Simulation summary

Compound & Symmetry & Case & Method & Remark & Result \\
\hline
SiC(100) (F-43m) covered by BaO(100) & - & - & r2SCAN+rVV10 & - & shortest nearest-neighbour distance across the interface 2.82 Å \\
HfZr2NiRh2Al3 & Amm2 & - & r2SCAN meta-GGA & - & position of the reflectivity dip 660 nm; reflectivity at the dip wavelength 55 % \\
ZnO & - & defect pair of a missing oxygen atom and oxygen-site sulfur & HSE06 hybrid DFT & - & E_bind (Fermi energy at mid-gap, isolated defects minus complex) 0.13 eV; E_bind (Fermi energy at the conduction band edge, isolated defects minus complex) 0.10 eV; E_bind (neutral pair from neutral constituents, isolated defects minus complex) 0.10 eV \\
InGeS3 & P-31m, No. 162 & sulfur-site fluorine, at the chemical potential limit most favorable to the defect & r2SCAN+rVV10 with HSE06 band edges & - & ΔHf (EF = E_VBM + Eg/2) 0.94 eV \\
CrGeSbO6 & P4_2nm, No. 102 & - & r2SCAN+U & - & ΔHf -1.97 eV atom⁻¹ \\
NiPt6Al & Fmmm, No. 69 & - & r2SCAN meta-GGA & - & incompressibility 244 GPa \\
YbNi4P2 & P4_2/mnm, No. 136 & - & r2SCAN meta-GGA & - & incompressibility 175 GPa \\
Zr3NbRu2 & P4/mmm, No. 123 & - & r2SCAN meta-GGA & - & CIELAB lightness 79; CIE 1976 a* coordinate 4; yellowness (b*) 3; C* 5 \\
CrO & P4_2/mmc, No. 131 & - & MS0 & not the ground state & DOS within ~0.2 eV of EF 0.247 states/eV per atom; average band velocity magnitude at EF 5.376 10⁵ m/s; spin polarization ratio near the Fermi energy -32.25 %; maximum local spin moment 3.146 Bohr magnetons \\
Sr2FeF7 & P2_1/c, No. 14 & - & r2SCAN+U & - & distance to the convex hull 10 meV per atom; density ρ 4.56 g/cm3 \\
N2BrCl & C2/c & - & HSE06 hybrid DFT & - & calculated lowest direct bandgap 3.35 eV; calculated Eg (with SOC) 3.27 eV \\
FeIr & I4_1/amd, No. 141 & - & r2SCAN meta-GGA & - & average QTAIM charge of Fe 0.68 e; average QTAIM charge of Ir -0.68 e \\
Sr2CaZn4Ga3 & P-4m2 & - & r2SCAN meta-GGA & - & PDOS(EF) of strontium 4d orbitals per eV per atom of Sr 0.66; PDOS(EF) of calcium 3d orbitals per eV per atom of Ca 0.60; PDOS(EF) of zinc 3d orbitals per eV per atom of Zn 0.011; PDOS(EF) of gallium 4s orbitals per eV per atom of Ga 0.026; PDOS(EF) of gallium 4p orbitals per eV per atom of Ga 0.66 \\
LaTi1.5Cr0.5Al20 & Fd-3m, No. 227 & substitutionally disordered alloy & r2SCAN meta-GGA & - & ΔHf -0.22 eV atom⁻¹ \\
Si0.105C0.895:H glass (5 at.% H, mass density 2.803 g cm⁻³) & - & - & r2SCAN+rVV10 & a learned potential made the glass & pressure P 4.3 GPa \\
Sr2CaMoO6 & P2_1/c, No. 14 & - & r2SCAN meta-GGA & - & incompressibility 126 GPa \\
Ag3VTe4 & P-43m, No. 215 & biaxial ε∥ = +2%, (110) plane & HISS & without LO-TO splitting & highest-frequency Γ mode without LO–TO splitting 280 cm^-1 \\
Cu3ZnCr8Se16 & R3m, No. 160 & for T = 300 K & r2SCAN meta-GGA & metallic, and in good metals electrons carry most of the heat; the lattice part leaves out scattering by electrons, so may be too high & lattice thermal conductivity (kL) 10 W/(m·K); lattice contribution to thermal conductivity in the isotopically pure limit 10 W/(m·K); κph with boundary scattering for 100 nm grains 5.1 W/(m·K); lattice thermal diffusivity (D_lat) 5.3 mm²/s; volumetric specific heat at constant volume 1.93 MJ/(m³ K); specific-heat-weighted anharmonic phonon linewidth in percent of frequency 0.67 \\
CoZr3S6 & R-3, No. 148 & - & r2SCAN meta-GGA & - & average QTAIM charge of Co 0.75 e; average QTAIM charge of Zr 2.06 e; average QTAIM charge of S -1.15 e \\
TiV4Mn5 & P4/mmm, No. 123 & - & r2SCAN meta-GGA & - & PDOS(EF) of titanium 3d orbitals per eV per atom of Ti 0.45; PDOS(EF) of vanadium 3d orbitals per eV per atom of V 0.36; PDOS(EF) of manganese 3d orbitals per eV per atom of Mn 0.37 \\
HfZr2NbO & P4/mmm & - & r2SCAN meta-GGA & - & imaginary part of the interband dielectric function at 3 eV 14; imaginary part of the interband dielectric function at 5 eV 10 \\
Rh5PtZn6 & Cmmm & - & r2SCAN meta-GGA & - & incompressibility 197 GPa \\
BaSrGeSi3 & Pnma & - & r2SCAN meta-GGA & - & mean atomic volume 27.8 A^3/atom \\
AgIn3Sb2Te2 & P-4m2, No. 115 & p-type transport & r2SCAN + SOC & The undoped crystal's own electrons and holes change the coefficient by 10 μV/K or more up to 10¹⁹ per cm³ at 300 K, up to 10¹⁹ at 600 K and up to 10²⁰ at 900 K, and the second set's often at heavier doping and lower temperature too. Those values, of which some even have their sign reversed, hang on the gap, and on giving electrons and holes the same relaxation time. r2SCAN usually makes a gap too narrow. HSE06 gives these bands a gap of 0.27 eV & largest ratio of power factor to scattering time at 300 K 4.3 ×10¹⁰ W/(m K² s); largest ratio of power factor to scattering time at 600 K 12 ×10¹⁰ W/(m K² s) \\
(0001) beta-Zr2N2S surface & - & - & r2SCAN meta-GGA & - & γ_surf 1.18 J/m² \\
Sr7CaPd2O12 & R32, No. 155 & p-type transport & r2SCAN + SOC & - & max. power factor/τ (Seebeck magnitude ≥ 100 μV/K, T = 300 K) 6.7 ×10¹⁰ W/(m K² s) \\
K2AuP & Cmcm, No. 63 & - & HSE06 + SOC & - & thermopower S (undoped, a direction, 900 K) -757 μV/K; intrinsic b-axis thermopower at 900 K -393 μV/K; intrinsic Scc(900 K) -721 μV/K \\
Cs2NaCoH6 & P-3m1, No. 164 & - & r2SCAN meta-GGA & - & nearest-neighbour Co–H distance 1.57 Å; nearest-neighbour Na–H distance 2.24 Å; nearest-neighbour Cs–H distance 3.04 Å \\
InSb2S4F & C2/m & electrons & r2SCAN + SOC & - & Seebeck coefficient at 300 K and a carrier concentration of 1e+18 cm⁻³ -428 μV/K; Seebeck coefficient at 300 K and a carrier concentration of 1e+19 cm⁻³ -237 μV/K; Seebeck coefficient at 300 K and a carrier concentration of 1e+20 cm⁻³ -83 μV/K; Seebeck coefficient at 300 K and a carrier concentration of 1e+21 cm⁻³ -33 μV/K \\
Sc4Sb2AsS & P2/m, No. 10 & - & r2SCAN meta-GGA & - & calculated Eg (with SOC) 0.00 eV \\
garnet-type Ca3In2Si3O12 & - & missing calcium atom & r2SCAN with HSE06 band edges & further charges may be stable & emission linewidth at 300 K for electron capture by the -1 charge state 0.75 eV \\
K2RuTe3O12 & R-3m, No. 166 & - & r2SCAN meta-GGA & - & spacing between the uppermost valence band and the next one of like spin 0.51 eV \\